{"compound": "PuAgLiF6", "space_group": "P-31c, no. 163", "method": "r2SCAN shifted to the HSE06 gap", "RI (long-wavelength limit)": 1.60, "ε_∞": 2.56, "refractive index at 589 nm": 1.63, "static electronic birefringence": 0.053, "birefringence (λ = 589 nm)": 0.059, "V_d": 18}
{"compound": "VCaSeO6", "space_group": "P-31c, no. 163", "method": "r2SCAN shifted to the HSE06 gap", "RI (long-wavelength limit)": 2.04, "ε_∞": 4.17, "refractive index at 589 nm": 2.13, "static electronic birefringence": 0.227, "birefringence (λ = 589 nm)": 0.301, "V_d": 11}
{"compound": "C14H10CdN12S2", "space_group": "C2/c, no. 15", "method": "r2SCAN+rVV10 shifted to the HSE06 gap", "RI (long-wavelength limit)": 1.81, "ε_∞": 3.29, "refractive index at 589 nm": 1.87, "static electronic birefringence": 0.371, "birefringence (λ = 589 nm)": 0.407, "V_d": 22}
{"compound": "ZrPbTl2Se4", "space_group": "C2/c, no. 15", "method": "r2SCAN+rVV10 shifted to the HSE06 gap", "RI (long-wavelength limit)": 3.25, "ε_∞": 10.5, "refractive index at 589 nm": 3.97, "static electronic birefringence": 0.085, "birefringence (λ = 589 nm)": 0.149, "absorption threshold for vertical transitions at α = 1 μm⁻¹ [eV]": 1.90}
{"compound": "C14H15ClN2", "space_group": "P21, no. 4", "method": "r2SCAN+rVV10 shifted to the HSE06 gap", "RI (long-wavelength limit)": 1.70, "ε_∞": 2.90, "refractive index at 589 nm": 1.74, "static electronic birefringence": 0.161, "birefringence (λ = 589 nm)": 0.190, "V_d": 27}
{"compound": "Dy4O7BCl", "space_group": "P21/c, no. 14", "method": "r2SCAN shifted to the HSE06 gap", "RI (long-wavelength limit)": 1.87, "ε_∞": 3.50, "refractive index at 589 nm": 1.90, "static electronic birefringence": 0.046, "birefringence (λ = 589 nm)": 0.049, "V_d": 53}
{"compound": "HfK2Cl6", "space_group": "P21/c, no. 14", "method": "r2SCAN+rVV10 shifted to the HSE06 gap", "RI (long-wavelength limit)": 1.74, "ε_∞": 3.03, "refractive index at 589 nm": 1.77, "static electronic birefringence": 0.005, "birefringence (λ = 589 nm)": 0.006, "V_d": 34}
{"compound": "paraelectric hexagonal MnYO3", "space_group": "P63/mmc, no. 194", "method": "r2SCAN+U shifted to the HSE06 gap", "RI (long-wavelength limit)": 2.10, "ε_∞": 4.41, "refractive index at 589 nm": 2.25, "static electronic birefringence": 0.123, "birefringence (λ = 589 nm)": 0.341, "absorption threshold for vertical transitions at α = 1 μm⁻¹ [eV]": 2.57, "expt.": "MnYO3 (hexagonal, P63cm): refractive index = 4 (far infrared, 15 to 50 cm-1, far-infrared transmission)"}
{"compound": "Ti5Mn3Y3Ca5O24", "space_group": "P1, no. 1", "method": "r2SCAN+U shifted to the HSE06 gap", "RI (long-wavelength limit)": 2.26, "ε_∞": 5.13, "refractive index at 589 nm": 2.66, "static electronic birefringence": 0.100, "birefringence (λ = 589 nm)": 0.661, "absorption threshold for vertical transitions at α = 1 μm⁻¹ [eV]": 2.06}
{"compound": "C6H6CuIN2O", "space_group": "P21/c, no. 14", "method": "r2SCAN+rVV10 shifted to the HSE06 gap", "RI (long-wavelength limit)": 2.00, "ε_∞": 3.99, "refractive index at 589 nm": 2.14, "static electronic birefringence": 0.297, "birefringence (λ = 589 nm)": 0.387, "absorption threshold for vertical transitions at α = 1 μm⁻¹ [eV]": 2.23}
{"compound": "C12H14N2O8S2", "space_group": "P21/c", "method": "r2SCAN+rVV10 shifted to the HSE06 gap", "RI (long-wavelength limit)": 1.69, "ε_∞": 2.86, "refractive index at 589 nm": 1.72, "static electronic birefringence": 0.199, "birefringence (λ = 589 nm)": 0.218, "V_d": 36}
{"compound": "LiAg2Br2Cl", "space_group": "Cmc21", "method": "r2SCAN+rVV10 shifted to the HSE06 gap", "RI (long-wavelength limit)": 1.85, "ε_∞": 3.42, "refractive index at 589 nm": 1.90, "static electronic birefringence": 0.011, "birefringence (λ = 589 nm)": 0.014, "V_d": 24}